Compound & Space group & System & Theory & Remark & Result \\
\hline
HfZrO4 & Pc & Al on Hf's site next to Ta on Hf's site, an ordered alloy & HSE06 hybrid DFT & - & metastable (2−/3−) triple acceptor level above the valence band 5.29 eV; metastable (2−/3−) triple acceptor level below the conduction band 0.29 eV \\
wurtzite AlN & P63mc & Mg on Al's site next to interstitial H & HSE06 hybrid DFT & - & metastable (0/1−) acceptor level above the valence band 5.12 eV; metastable (0/1−) acceptor level below the conduction band 0.48 eV; metastable (1−/2−) double acceptor level above the valence band 2.90 eV; metastable (1−/2−) double acceptor level below the conduction band 2.69 eV \\
monoclinic HfO$_{2}$ & P2$_{1}$/c & substitutional N impurity at the O site adjacent to Cu at an interstitial site & r2SCAN meta-GGA & the host may rearrange around N_O–Cu_i(-2) & metastable (1−/2−) double acceptor level above the valence band 4.07 eV \\
wurtzite BeO & P6$_{3}$mc & substitutional Li impurity at the Be site adjacent to H at an interstitial site & HSE06 hybrid DFT & - & metastable (0/1−) acceptor level above the valence band 7.15 eV; metastable (0/1−) acceptor level below the conduction band 2.43 eV; metastable (1−/2−) double acceptor level above the valence band 5.47 eV; metastable (1−/2−) double acceptor level below the conduction band 4.11 eV \\
4H-SiC & - & C-on-Si antisite defect adjacent to O at an interstitial site & r2SCAN meta-GGA & C_Si–O_i(+3) can rearrange into a lower defect; the host may rearrange around C_Si–O_i(+3); C_Si–O_i can rearrange into a lower defect & metastable (3+/2+) triple donor level above the valence band -0.16 eV \\
m-ZrO$_{2}$ & - & substitutional Ga impurity at the Zr site adjacent to a substitutional Si impurity at the Zr site & HSE06 hybrid DFT & some electrons of Ga_Zr–Si_Zr(-3) may be the host's own; the host may rearrange around Ga_Zr–Si_Zr(-3); a level of Ga_Zr–Si_Zr may be missing & metastable (2−/3−) triple acceptor level above the valence band 4.96 eV \\
HfSiO$_{4}$ & I4$_{1}$/amd & substitutional P impurity at the Si site adjacent to a substitutional P impurity at the Si site & HSE06 hybrid DFT & - & metastable (2+/1+) double donor level above the valence band 6.41 eV; metastable (2+/1+) double donor level below the conduction band 0.83 eV; metastable (1+/0) donor level above the valence band 4.51 eV; metastable (1+/0) donor level below the conduction band 2.73 eV; metastable (0/1−) acceptor level above the valence band 6.48 eV; metastable (0/1−) acceptor level below the conduction band 0.76 eV \\